Simulation summary

4H-Al3GaN4 with a thickness of 3.3 µm and a doping density of 7 × 10^15 cm^-3 | Quantum ESPRESSO (PBE) | reverse bias at breakdown: 1310 V | log₁₀ J_tun at breakdown: -4.16 A/cm² | field strength for an electron impact ionisation rate of 10⁴ per cm: 5.72 MV/cm | hole ionization threshold: 4.21 eV
3e15 cm-3 doped 2H-SiC of thickness 20 µm | Quantum ESPRESSO (PBE) | reverse bias at breakdown: 1940 V | hole ionization threshold: 3.59 eV
(GeSi)(Si) (thickness 1.6 um, dopant conc. 2E+15 cm-3) | VASP (PBE) | reverse bias at breakdown: 34.2 V | electron drift speed at breakdown: 0.876 10⁷ cm/s | field for a hole ionization rate of 10⁴ cm⁻¹: 0.263 MV/cm
30 µm of 2H-AlN, doped to 2e15 cm⁻³ | VASP (mBJ) | reverse bias at breakdown: 17100 V | log₁₀ J_tun at breakdown: -11.7 A/cm² | field strength for an electron impact ionisation rate of 10⁴ per cm: 6.76 MV/cm